DFT results

At the rSCAN level, ordered MgSe0.5S0.5 (P4/mmm, no. 123) shows a unit-cell volume of 76.10 Å³ and a number of atoms in the cell of 4.

According to DFT (PBEsol), Ag3 Au2 Sc2 (C2/m, no. 12) has a unit-cell volume (14 atoms) of 246.3 Å³.

At the hybrid DFT (HSE06) level, L12 Ni3Si shows a unit-cell volume of 41.47 Å³ and a number of atoms in the cell of 4.

At the vdW-DF2 level, alpha-P4S3 (Pnma, no. 62) shows a unit-cell volume of 1555 Å³ and a number of formula units Z of 8.

According to hybrid DFT (HSE06), BaSrNi2Zn2Si4 (C222) has a unit-cell volume (20 atoms) of 364.2 Å³ and a volume per atom of 18.21 Å³.

According to r2SCAN0, Y2Mo3O12 (R-3c) has a unit-cell volume (hexagonal axes) of 2185 Å³ and a number of formula units Z of 6.

According to MACE-MPA-0 (machine-learned potential), FeCoB (Ima2) has a unit-cell volume (12 atoms) of 105.5 Å³ and a volume per atom of 8.791 Å³.

According to DFT-LDA, YNb2Ge2 (I4/mmm) has a unit-cell volume of 188.2 Å³ and a number of formula units Z of 2.